Q: What does r2SCAN meta-GGA give for perovskite-type LuRh3B?
A: The mean Bader basin volume (Lu) is 13.1 Å³, the mean Bader basin volume (Rh) is 17.2 Å³ and the mean Bader basin volume (B) is 6.3 Å³.

Q: What does GGA-PBEsol give for Rh5Ru (P4/mmm)?
A: The resistivity times mean free path, ρλ (in the basal plane) is 3.705 10⁻¹⁶ Ω m², the resistivity times mean free path, ρλ (along c) is 5.261 10⁻¹⁶ Ω m², the Poisson's ratio (Hill average) is 0.248, the longitudinal speed of sound in a polycrystal is 6.587 km/s, the transverse speed of sound in a polycrystal is 3.813 km/s and the elastic Debye temperature is 529.5 K.

Q: What does r2SCAN+rVV10 give for Sn6AsTe3S2 (C2/m)?
A: The states at the Fermi level per eV per atom of its element (S 3p) is 0.19.

Q: What does r2SCAN+rVV10 give for amorphous Ti66W22Nb12 oxide (remark: a learned potential made the glass; this method failed its lab check; its conductivities tend to be low)?
A: The Allen-Feldman thermal conductivity (600 K) is 1.04 W/(m K).

Task: estimate the vdW-DF3-opt2 result for HfAuCd2 (F-43m).
Answer: volume 19.3 Å³/atom

Task: estimate the r2SCAN + spin-orbit coupling result for holes in Pt5GaP (P4/mmm) (remark: The undoped crystal's own electrons and holes change the coefficient by 10 μV/K or more up to 10²⁰ per cm³ at 300 K, up to 10²¹ at 600 K and up to 10²¹ at 900 K, and the second set's often at heavier doping and lower temperature too. Those values, of which some even have their sign reversed, hang on the overlap, and on giving electrons and holes the same relaxation time. r2SCAN can close a real gap. HSE06 gives these bands no gap).
Answer: highest power factor over relaxation time (300 K) 0.36 ×10¹⁰ W/(m K² s), highest power factor over relaxation time (600 K) 0.78 ×10¹⁰ W/(m K² s) and highest power factor over relaxation time (900 K) 0.76 ×10¹⁰ W/(m K² s)

Task: estimate the r2SCAN meta-GGA result for YPd6Ge (P4/mmm).
Answer: colour CIELAB (L*) 81, colour CIELAB (a*) -1, colour CIELAB (b*) 1 and colour CIELAB (C*) 2

Task: estimate the GGA-PBEsol result for KBeSb (P-6m2) (remark: without LO-TO splitting).
Answer: highest zone-center phonon 508 cm-1

Q: What does r2SCAN meta-GGA give for TiTa2Si2 (P4/mbm)?
A: The mean Bader charge (Ti) is 1.23 e, the mean Bader charge (Ta) is 0.72 e and the mean Bader charge (Si) is -1.33 e.

Task: estimate the r2SCAN meta-GGA result for Ba2AuAl2 (C2/c).
Answer: elastic constant (C44) 6.7 GPa, elastic constant (C55) 17.1 GPa, elastic constant (C66) 14.6 GPa, elastic constant (C15) 13.8 GPa, elastic constant (C25) 12.2 GPa and elastic constant (C35) -13.8 GPa

Task: estimate the r2SCAN+rVV10 result for MgRuB (Fddd).
Answer: shear modulus 64 GPa and Young's modulus 171 GPa

Task: estimate the HSE06 + spin-orbit coupling result for mobile electrons in SrSnSeS (Pmm2).
Answer: Seebeck coefficient at 300 K (doping 1e+18 per cm³) -318 μV/K, Seebeck coefficient at 300 K (doping 1e+19 per cm³) -137 μV/K and Seebeck coefficient at 300 K (doping 1e+20 per cm³) -45 μV/K

Task: estimate the rMS-RPBEl result for substitutional In on the Ti site in hexagonal TiB2 (sublattice concentration 1/8).
Answer: density of states within about 0.4 eV of the Fermi level 0.154 states/eV per atom

Task: estimate the HSE06 hybrid DFT result for CaAgRuF6 (P42nm).
Answer: computed band gap 2.70 eV

Task: estimate the r2SCAN+rVV10 result for glassy Ta0.5Si0.43Ti0.07O2.25 (remark: a learned potential made the glass).
Answer: density 5.17 g/cm³

Task: estimate the r2SCAN meta-GGA result for Mg2Ni4Ga3 (Cmce).
Answer: unscreened plasma energy of free electrons 4.04 eV, least unscreened plasma energy over polarisations 3.65 eV, lowest plasmon 14.91 eV, plasmonic quality −ε1/ε2 at 633 nm 0.60, sunlight absorbed by an opaque piece 34 % and daylight through a 10 nm film 32 %

Task: estimate the HSE06 hybrid DFT result for Ba2CaP2 (P21/c).
Answer: computed band gap 2.18 eV

Task: estimate the r2SCAN+rVV10 with HSE06 band edges result for Fdd2 PdF4(110) on Pmc21 AlInN2(010) [wurtzite (10-10)].
Answer: valence offset (film less substrate) -0.83 eV and conduction offset (film less substrate) -0.39 eV

Task: estimate the r2SCAN meta-GGA result for PdAg8Au3 (P2/m).
Answer: elastic constant (C11) 172 GPa, elastic constant (C12) 98.7 GPa, elastic constant (C13) 91.5 GPa, elastic constant (C22) 178 GPa, elastic constant (C23) 88.7 GPa and elastic constant (C33) 183 GPa

Q: What does r2SCAN+rVV10 give for a randomly mixed alloy of Al0.369In0.631P (F-43m)?
A: The volume is 23.4 Å³/atom.

Q: What does r2SCAN meta-GGA give for LaCu2Zn2 (I4/mmm)?
A: The width of hyperbolic range is 0.00 eV and the mean interband ε2 from 800 to 2500 nm is 45.

Task: estimate the r2SCAN with HSE06 band edges result for substitutional F on the O site in Mg3V2O8 (R-3m) (Wyckoff position 18h (0.15, 0.85, 0.58)).
Answer: emission width at 300 K (hole capture at charge 0) 0.73 eV

Task: estimate the r2SCAN meta-GGA result for VMn3Co4 (I4/mmm).
Answer: interband ε2 (3 eV) 23 and interband ε2 (5 eV) 8.1

Task: estimate the r2SCAN+U result for Mn3TeO6 (R-3) (at 600 K).
Answer: lattice thermal conductivity within one 100 nm grain (a) 1.9 W/(m K), lattice thermal conductivity within one 100 nm grain (b) 1.9 W/(m K) and lattice thermal conductivity within one 100 nm grain (c) 1.8 W/(m K)